First-principles data

PBEsol+DMFT predicts that Zr2TiSe3Te3 (P3m1) has a largest long-lived d-shell local moment in the paramagnetic state of 0.092 μ_B, a maximum instantaneous local moment of a d shell of 1.518 μ_B and a quasiparticle mass enhancement 1/Z of 1.075.